Sr3Sc3Sb4 (C2/m) was studied in r2SCAN, where its theoretical band gap equals 0.00 eV. ScCuAu4 (P4/mmm) was studied in r2SCAN, where its theoretical band gap equals 0.00 eV. VTiTaGe₃ (Imm2) (at 5 GPa) was studied in LAK, where its theoretical band gap equals 0.00 eV. Within GW (G₀W₀@r2SCAN), aluminum monoxycarbide (Al₂CO) (I-42d) is found to have a theoretical band gap of 3.39 eV.